{"formula": "ordered CuGa0.5Al0.5Se2", "sg": "I-4, No. 82", "case": "(001) surface, terminated by half a layer of CuGa over 2 Se, from the bulk band edges", "xc": "hybrid DFT (HSE06)", "VBM depth below vacuum [eV]": 5.67}
{"formula": "SrInMoF6", "sg": "P-31c, No. 163", "xc": "r²SCAN+U", "T_C [K]": 0.69, "MFA critical temperature T_c [K]": 0.82, "Θ_CW [K]": 0.82, "bandwidth of spin-wave excitations [meV]": 0.19, "spin wave stiffness D [meV Å²]": 1.1, "exchange constant A [pJ/m]": 0.01}
{"formula": "TiSn3S6Se2", "sg": "R-3m, No. 166", "xc": "AM05", "V/N [Å³/atom]": 23.5}
{"formula": "Cs3TlMg2Br8", "sg": "P-3m1, No. 164", "xc": "r²SCAN+rVV10", "density of states effective mass for electrons [m_0]": 6.2, "300 K effective density of conduction-band states N_C [cm^-3]": 3.9e+20, "energy offset of the second conduction band from the first [eV]": 0.10, "effective mass of holes [m_0]": 3.3, "m*_DOS,h [m_0]": 4.8, "valence band effective density of states N_v at room temperature [cm^-3]": 2.6e+20}
{"formula": "CsErZnSe3", "sg": "Cmcm, No. 63", "case": "Al atom occupying a Zn lattice site, in the growth regime where the defect forms most readily", "xc": "r²SCAN+rVV10 with HSE06 band edges", "remark": "further charges may be stable", "formation energy (charge +1, Fermi level at VBM) [eV]": -1.49, "formation energy (charge -1, Fermi level at VBM) [eV]": 4.10}
{"formula": "SrEuAg2S2F2", "sg": "P4mm, No. 99", "xc": "DFT (r2SCAN)", "net magnetic moment μ [Bohr magnetons per atom]": 0.87}
{"formula": "Hf5TiN5", "sg": "C2/m, No. 12", "xc": "PBEsol+DMFT", "largest long-lived d-shell local moment in the paramagnetic state [μ_B]": 0.133, "largest instantaneous d-electron local moment [μ_B]": 1.440, "m*/m_band": 1.069}
{"formula": "mullite-type Bi2Al4O9", "case": "at 300 kelvin", "xc": "DFT (r2SCAN)", "percentage ratio of third-order to harmonic forces under classical thermal sampling": 13, "percentage share of four-phonon interactions in the scattering of heat-conducting phonons": 5, "percentage contribution of tunneling to thermal conductivity": 6}
{"formula": "Ti5Au6Al", "sg": "Immm, No. 71", "xc": "DFT (r2SCAN)", "D(E_F) with spin-orbit interaction [per eV per atom]": 0.59}
{"formula": "Ba2P2TeO9", "sg": "P-1", "xc": "DFT (r2SCAN)", "E_form [eV/atom]": -2.61}
{"formula": "La2WO6", "sg": "P21/c, No. 14", "xc": "DFT (r2SCAN)", "incompressibility [GPa]": 68}
{"formula": "CaMnO2", "sg": "Pmmn", "case": "at 300 K", "xc": "r²SCAN+U", "phonon frequency below which 50% of the heat is carried for a grain size of 100 nm [cm-1]": 114, "phonon frequency below which 90% of the heat is carried for a grain size of 100 nm [cm-1]": 346}